Computed values

crystal	symmetry	system	theory	remark	result
Zr3Co2Au3	P-62m	-	r2SCAN	-	bulk modulus 148 GPa
corundum (Al$_{2}$O$_{3}$)	-	N$_{\mathrm{O}}$–Va$_{\mathrm{Al}}$ center	HSE06	N_O–v_Al(-4) may not be converged; N_O–v_Al can rearrange into a lower defect; shallow levels aren't counted	lowest stable charge -4 e
KLiTe	P4/nmm	-	HSE06	-	calculated band gap 3.3 eV
TiN(100) (Fm$\bar{3}$m)/Mo$_{2}$GaC(0001) (P6$_{3}$/mmc) junction	-	-	r2SCAN+rVV10	-	work of separation 2.94 J/m²; shortest distance across 2.24 Å; contact potential -1.90 eV
BaInF5	P21/c, no. 14	-	r2SCAN shifted to the HSE06 gap	-	refractive index at 589 nm (perpendicular to the ab plane) 1.50; refractive index at 589 nm (along b) 1.50; refractive index at 589 nm (along a) 1.52
NbCo	P2/m	-	BEEF-vdW	-	calculated band gap 0.0 eV
MgPbP$_{2}$	I$\bar{4}$2d	ε_[001] = +1.6%, uniaxial	r2SCANh	-	calculated band gap 1.2 eV
Sc$_{6}$Al$_{2}$O(111) slab	Fm$\bar{3}$m	top layer O, then Sc$_{3}$Al and, on the other side, top layer Sc$_{3}$Al, then Sc$_{3}$Al	r2SCAN	-	mean surface energy 1.24 J/m²; mean tensile surface stress averaged over directions 0.2 N/m
MnP3O9	P212121	-	r2SCAN+U	-	nearest neighbours (P–O) 1.47 Å; nearest neighbours (Mn–O) 1.90 Å
La$_{4}$MnZn	C2/m	-	r2SCAN	-	states at the Fermi level per eV per atom of its element (La 5d) 1.03; states at the Fermi level per eV per atom of its element (La 4f) 0.11; states at the Fermi level per eV per atom of its element (Mn 3d) 0.57; states at the Fermi level per eV per atom of its element (Zn 3d) 0.016
fluorite-type CoSi$_{2}$	-	-	r2SCAN, for the best-conducting or the mean polarisation	above a zero of ε1 at 1.92 eV that is too damped to count	energy of the lowest plasmon for the best-conducting or the mean polarisation 21.05 eV
Sn$_{3}$TeS$_{2}$Se$_{3}$	P3m1	fixed Pt$_{3}$TeS$_{2}$Se$_{3}$ cell	MGGAC	-	density of states within about 0.2 eV of the Fermi level 0.070 states/eV per atom